DFT results

We ran DFT-PBE on triclinic Cs3Ag2Cd3F12 (space group P1, no. 1) and found that its volume of the unit cell (Z = 1) is 376.6 Å³ and its volume per atom is 18.83 Å³.